Computed values

Within r2SCAN, K2 O6 Tc1 U1 (space group Fm-3m) is found to have a μ_0M_s of 0.00 T and an energy change from FM to the most stable non-FM ordering of -47 meV per magnetic atom.

Co3 Cu1 O4 (space group Cmce) was studied in r²SCAN+U, where its μ_0M_s equals 0.00 T and its energy change from FM to the most stable non-FM ordering equals -55 meV per magnetic atom.

Within r²SCAN+U+rVV10, Au1 Cl6 Cr1 Cs2 (space group Fm-3m) is found to have a μ_0M_s of 0.00 T.

Within r2SCAN, Na2 O6 Os1 Ta1 (space group P21/c) is found to have a μ_0M_s of 0.00 T, a magnitude of the spin polarization at the Fermi level of 0.0 % and an energy change from FM to the most stable non-FM ordering of -170 meV per magnetic atom.